* LaO6RuSb in P312, No. 149: r²SCAN calculated band gap 0.28 eV
* lanthanum tristannide (100)/magnesium dititanate (001): r2SCAN+rVV10 shortest distance across 2.29 Å, interface dipole -0.79 eV
* film of La4Ti3O12(0001) on barium nickelate (10-10): r2SCAN+rVV10 with HSE06 band edges valence offset (film less substrate) 0.268 eV, conduction offset (film less substrate) 1.57 eV
* ordered Sr0.25Ca0.75RuO3 in Pm, No. 6: r²SCAN formation energy -2.06 eV/atom